Computed values

Rb2AgSb (space group Cmcm) by DFT-r2SCAN => cell volume 609.0 Å³, number of atoms in the cell 16, volume per atom 38.06 Å³
Al2S3 (space group R-3c) by DFT-PBE => cell volume (hexagonal axes, 30 atoms) 527.5 Å³, volume per atom 17.58 Å³
Li3 Nb1 O4 (space group No. 31) by DFT-PBEsol => cell volume 177.9 Å³, number of atoms in the cell 16, volume per atom 11.12 Å³
Al1 B1 N6 Sc4 (space group No. 156) by PET-OMat-S (machine-learned potential) => cell volume (Z = 1) 151.4 Å³, volume per atom 12.62 Å³
Cd1 Cu1 Hf1 (space group No. 189) by SevenNet-0 (machine-learned potential) (remark: doubtful: it relaxed to a cell whose proportions differ from the given one's by over 8%) => cell volume (9 atoms) 162.1 Å³
Al1 Cu4 Ga1 (space group No. 47) by DFT-r2SCAN => cell volume 74.41 Å³, number of formula units Z 1, volume per atom 12.40 Å³
Co2 S1 Te1 (space group No. 115) by DFT-r2SCAN => cell volume 70.07 Å³, number of formula units Z 1
Mo1 S6 W1 (space group No. 38) by DFT-PBEsol => cell volume 472.6 Å³, number of atoms in the cell 16